Calculated properties

Calculations on Zn4S3Se (space group Pmm2) with PET-OMat-S (machine-learned potential) yield a cell volume (8 atoms) of 168.1 Å³. Calculations on Ag₂InGaTe₄ (space group #82) with r2SCAN+rVV10 yield a conventional cell volume (16 atoms) of 509.4 Å³.